Simulation summary

[HSE] triclinic Zn₂HgMgTeSe₃ (#1): cell volume = 214.9 Å³, number of atoms in the cell = 8, volume per atom = 26.86 Å³
[r²SCAN] orthorhombic HfZr₃O₈ (#25): volume of the unit cell = 134.4 Å³, number of formula units Z = 1
[r2SCAN+rVV10] triclinic HfO(NO₃)₂ (hafnium dinitrate oxide) (#2): unit cell volume (Z = 4) = 468.0 Å³
[PET-MAD-S 1.6 (machine-learned potential)] trigonal BiPbCsBr₆ (#149): unit cell volume (9 atoms) = 404.6 Å³
[HSE] trigonal Sn₂HfC₃ (#156): volume of the conventional unit cell = 95.64 Å³, number of atoms in the cell = 6
[r²SCAN] tetragonal GaInSe₂ (#84): cell volume V (8 atoms) = 298.8 Å³, volume per atom = 37.35 Å³
[GGA-PBEsol] tetragonal Ti₂SrPbO₆ (#99): volume of the unit cell (Z = 1) = 120.2 Å³
[r2SCAN+D3(BJ)] CdI2-type silicon disulfide: unit-cell volume (Z = 1) = 54.15 Å³